DFT results

Calculations on RbAlAs2O7 (P-1) with r2SCAN yield an average volume of rubidium atoms by Bader partitioning of 25.6 Å^3, an average volume of aluminum atoms by Bader partitioning of 3.2 Å^3, an average volume of arsenic atoms by Bader partitioning of 7.6 Å^3 and an average volume of oxygen atoms by Bader partitioning of 15.5 Å^3.

Calculations on 193Ir Mössbauer spectroscopy of Ti$_3$Ni$_2$IrGa$_3$ (P-62m) with r2SCAN yield an Ir isomer shift relative to Ir metal of 0.10 mm/s.